DFT results

Crystal	Case	Method	Remark	HSE06 migration barrier of interstitial Cu along the lowest-energy path [eV]
4H-silicon carbide	ion: Cu, by: interstitial, directions: 1	HSE06 (on a learned potential's structures, which DFT didn't relax again where its forces were small, with any size correction from that potential's own relaxations, and in HSE06's lattice)	here with no correction for the supercell's size	1.67